First-principles data

| formula | space group | method | unit cell volume [Å³] | number of atoms in the cell |
|---|---|---|---|---|
| tetragonal AgNi8 | I4/mmm | MACE-MPA-0 (machine-learned potential) | 210.0 | 18 |